First-principles data

crystal  symmetry  functional  remark  result
cubic RbPbI3  Pm-3m  DFT (PBEsol)  -  cell volume (Z = 1) 244.0 Å³; volume per atom 48.81 Å³
Y5Ga2Si2  Cmce  DFT (r2SCAN)  -  cell volume 868.7 Å³; number of formula units Z 4
Au2LiZn4  R-3m  r2SCAN+SOC  -  cell volume (hexagonal axes) 334.8 Å³; number of formula units Z 3
Ta3AlB8  P6/mmm  PET-OMAD-S (machine-learned potential)  -  cell volume (Z = 1) 107.2 Å³
Cs2SiF6  Fm-3m  DFT-LDA  -  cell volume (Z = 4) 629.4 Å³
MnGeSe4  P2/m  r2SCAN+rVV10  -  cell volume (Z = 1) 133.0 Å³
In3Ga5P8  P3m1  DFT (r2SCAN)  -  cell volume 356.4 Å³; number of formula units Z 1
PbMg5Se6  C2/m  DFT (PBEsol)  -  cell volume (24 atoms) 521.4 Å³
Au2B  P6_3/mmc  DFT (PBEsol)  -  cell volume 84.51 Å³; number of formula units Z 2; volume per atom 14.09 Å³
NiAl2  P-3m1  EAM (force field)  doubtful: it relaxed to a cell whose proportions differ from the given one's by over 8%  cell volume 44.54 Å³; number of atoms in the cell 3
Hg3Se2Te  P3m1  Stillinger-Weber (force field)  -  cell volume 179.5 Å³; number of atoms in the cell 6
PtF3  R-3c  DFT (PBEsol)  -  cell volume (hexagonal axes) 333.3 Å³; number of formula units Z 6
NbMo5N6  C2/m  DFT (PBEsol)  -  cell volume (Z = 2) 238.3 Å³
CrPd2  P2_1/m  PET-OMat-S (machine-learned potential)  -  cell volume 89.81 Å³; number of formula units Z 2
Sn3GeO8  Immm  DFT (PBEsol)  -  cell volume 274.8 Å³; number of atoms in the cell 24; volume per atom 11.45 Å³
EuHfF7  P21  DFT (r2SCAN)  -  cell volume (18 atoms) 287.6 Å³
ZrPt6Al  P4/mmm  EAM (force field)  -  cell volume 129.0 Å³; number of formula units Z 1; volume per atom 16.12 Å³
CsErZnSe3  Cmcm  r2SCANh  -  cell volume (24 atoms) 719.8 Å³; volume per atom 29.99 Å³
Fe3V2CrO8  R-3m  PBE+U  -  cell volume (hexagonal axes) 475.4 Å³; number of atoms in the cell 42
NaGe3P3  Pmc21  r2SCAN0  -  cell volume (14 atoms) 315.7 Å³
K5CuO4  P-1  r2SCAN+U  -  cell volume 400.2 Å³; number of atoms in the cell 20
GeSi5C2  Amm2  GFN1-xTB (tight binding)  -  cell volume 263.9 Å³; number of formula units Z 2
AgS3  C2  r2SCAN+rVV10  -  cell volume (Z = 4) 342.7 Å³; volume per atom 21.42 Å³
ordered Sn0.2Ge0.8Te  Immm  r2SCAN+rVV10  -  cell volume 545.6 Å³; number of atoms in the cell 20
AgCuPdO4  Imma  DFT (r2SCAN)  -  cell volume 330.7 Å³; number of formula units Z 4
LaPdInGa2  F222  DFT (PBEsol)  -  cell volume 408.8 Å³; number of formula units Z 4
Fe3S4  P6_3/m  DFT (r2SCAN)  -  cell volume (Z = 2) 248.7 Å³
LiSb2  P4/mbm  DFT (r2SCAN)  -  cell volume 144.1 Å³; number of formula units Z 2
Ba2Al6BiSb  Amm2  DFT (r2SCAN)  -  cell volume (20 atoms) 529.8 Å³; volume per atom 26.49 Å³
HfMoO5  Pm  DFT (PBEsol)  -  cell volume 94.21 Å³; number of atoms in the cell 7
La8Ag2Al  C2/m  r2SCAN+SOC  -  cell volume 704.6 Å³; number of atoms in the cell 22; volume per atom 32.03 Å³
MgCl2  Cmcm  PET-MAD-S 1.6+D3(BJ) (machine-learned potential)  -  cell volume (12 atoms) 303.5 Å³